MnIrCoGe (F-43m), at 6 GPa
functional: r2SCAN
lowest optical phonon frequency at Γ (imaginary shown as negative): 191.3 cm⁻¹